First-principles data

Within PBEsol, Pb4SSeTe2 (C2/m) is found to have a cell volume of 481.0 Å³, a number of formula units Z of 2 and a volume per atom of 30.06 Å³.
Within PBE, the uranium manganese phosphide UMn$_2$P$_2$ (No. 62) is found to have a cell volume V (20 atoms) of 306.6 Å³.
MgSbTe2I (C2/m) was studied in r²SCAN, where its cell volume equals 671.3 Å³, its number of atoms in the cell equals 20 and its volume per atom equals 33.57 Å³.
Within r²SCAN, Ba$_6$Ti$_3$Te$_2$O$_{18}$ (No. 166) is found to have a unit-cell volume (hexagonal axes) of 1179 Å³ and a number of atoms in the cell of 87.
Within r²SCAN, the hafnium niobium gallium carbide HfNb$_3$GaC$_3$ (No. 160) is found to have a unit-cell volume (hexagonal axes) of 317.0 Å³, a number of formula units Z of 3 and a volume per atom of 13.21 Å³.
Within PBE, the thorium rhodium silicide Th$_2$Rh$_3$Si$_5$ (No. 72) is found to have a conventional cell volume of 694.0 Å³ and a number of atoms in the cell of 40.
Sc2ZrIn (Pmm2) was studied in OFR2, where its cell volume V equals 90.73 Å³ and its number of formula units Z equals 1.
Within PET-OMat-S (machine-learned potential), ThSi2-type barium digermanide is found to have a unit cell volume of 344.8 Å³, a number of formula units Z of 4 and a volume per atom of 28.74 Å³.